## Sb3AsS2Se4 (Cm)
r2SCAN+rVV10+SOC results
cell volume V (Z = 2): 511.4 Å³

## Sr₃NaBr₇ (Cmcm)
r2SCAN+rVV10 results
unit cell volume: 1490 Å³
number of formula units Z: 4